Compound	Space group	Method	Result
Zr₃ReIn₂	No. 123	r²SCAN	unit-cell volume 125.3 Å³; number of formula units Z 1
ordered GaTe₀.₅S₀.₅	No. 12	HSE06+D3	cell volume V 429.8 Å³; number of atoms in the cell 16; volume per atom 26.86 Å³
ZnMo₆S₈	No. 1	r²SCAN	cell volume (Z = 1) 275.7 Å³; volume per atom 18.38 Å³
TlFeO(CO₃)	No. 57	r²SCAN+U	cell volume V (28 atoms) 431.5 Å³; volume per atom 15.41 Å³
scheelite-type ScVO4	I41/a	r²SCAN	unit-cell volume 249.9 Å³; number of formula units Z 4
TaCr₂N	No. 65	GGA-PBEsol	cell volume 91.28 Å³; number of atoms in the cell 8
chalcopyrite ZnGeP₂	-	HSEsol	unit cell volume 313.4 Å³; number of formula units Z 4
B1-MoN	-	r²SCAN	unit cell volume 80.95 Å³; number of atoms in the cell 8; volume per atom 10.12 Å³
MgNi₁₁	No. 65	r²SCAN	volume of the conventional unit cell (24 atoms) 262.1 Å³
MoPtNi	Imm2	RPBE	volume of the conventional unit cell (Z = 2) 85.05 Å³
PtCu₅Al₄	No. 156	EAM (force field)	unit cell volume 139.8 Å³; number of atoms in the cell 10
Sc₃TiRu₄	No. 229	PET-OMAD-S (machine-learned potential)	unit cell volume (16 atoms) 245.2 Å³
ordered Ge₀.₅Si₂.₅N₄	No. 6	PET-OMat-S+D3(BJ) (machine-learned potential)	unit cell volume 150.7 Å³; number of atoms in the cell 14
AcRhO₃	No. 62	r²SCAN	volume of the unit cell 262.6 Å³; number of atoms in the cell 20; volume per atom 13.13 Å³
Mn4Br7Cl3	Cm	r²SCAN+rVV10	volume of the unit cell 720.7 Å³; number of formula units Z 2; volume per atom 25.74 Å³
ordered Mg₀.₇₅Zn₀.₂₅O	No. 221	rigid-ion Morse (force field)	unit cell volume (8 atoms) 75.28 Å³
HfTa₃Ge₂C₃	No. 156	r²SCAN+rVV10	unit cell volume (Z = 1) 120.7 Å³
CsCl2F	R3m	r²SCAN+rVV10	unit-cell volume (hexagonal axes) 318.4 Å³; number of atoms in the cell 12
Mg₂GeO₄	No. 12	MACE-MPA-0+D3(BJ) (machine-learned potential)	unit cell volume 140.4 Å³; number of atoms in the cell 14
Zr₂InN	No. 166	r²SCAN	unit cell volume (hexagonal axes, 12 atoms) 209.8 Å³
ZrBi₂Sb	No. 36	AM05	conventional cell volume 426.6 Å³; number of atoms in the cell 16
cubic perovskite KVO₃	-	GGA-PBE	unit cell volume 56.05 Å³; number of formula units Z 1
Sr₂Ca₄Zn₂As₂Se₅	No. 166	r²SCAN+rVV10	unit cell volume (hexagonal axes) 1130 Å³; number of formula units Z 3
HfRuN2	P-6m2	GGA-PBE	volume of the unit cell 44.05 Å³; number of atoms in the cell 4